Computed values

Calculations on Ag7MnGaSn3Te4Se8 (P1) with r²SCAN+rVV10 yield a unit cell volume of 681.8 Å³, a number of formula units Z of 1 and a volume per atom of 28.41 Å³.
With DFT (PBEsol), we obtain for La2BiO2 (I4/mmm) a volume of the conventional unit cell (Z = 2) of 228.8 Å³.
Calculations on In1 Rh8 Sb2 (Immm) with r2SCAN meta-GGA yield a unit cell volume of 352.9 Å³, a number of atoms in the cell of 22 and a volume per atom of 16.04 Å³.
With r²SCAN+D3(BJ), we obtain for Al2 S4 Te1 (C2/m) a unit cell volume (14 atoms) of 326.4 Å³.
Calculations on AuInSe2 (P3m1) with r2SCAN meta-GGA yield a unit cell volume (Z = 1) of 114.8 Å³ and a volume per atom of 28.71 Å³.
With rSCAN, we obtain for cubic WO3 a unit cell volume (Z = 1) of 55.06 Å³.
Calculations on Al4 Cu3 O12 Y1 (Im-3) with B3LYP yield a volume of the conventional unit cell (Z = 2) of 366.0 Å³.
Calculations on B3 In2 N5 (Imm2) with PET-OMAD-S (machine-learned potential) yield a unit cell volume (20 atoms) of 177.9 Å³.
With HSE06+D3, we obtain for C3 Cl1 N1 (P21/m) a cell volume (10 atoms) of 190.9 Å³.
Calculations on Ag4 Au1 In1 (Pm) with PET-OMat-S (machine-learned potential) yield a volume of the unit cell (6 atoms) of 111.9 Å³.
With r2SCAN meta-GGA, we obtain for In2 P2 Sr1 (P63/mmc) a cell volume V of 264.1 Å³ and a number of atoms in the cell of 10.
Calculations on Al1 B3 Sb4 (P-43m) with TPSS yield a unit-cell volume (Z = 1) of 169.1 Å³.